Simulation summary

Within DFT (PBEsol), cobalt nickel boride (CoNi3B2) in Fmm2 (remark: other calculations of this phase find no net moment) is found to have a net magnetic moment of 0.88 μB per formula unit.